Ba₃Zn₅In₂O₁₁ in No. 216 (at 300 kelvin) was studied in DFT-r2SCAN, where its median mean free path of heat-carrying phonons equals 73 nm, its median heat-carrier speed equals 2.4 km/s and its κ-weighted median phonon relaxation time equals 19 ps.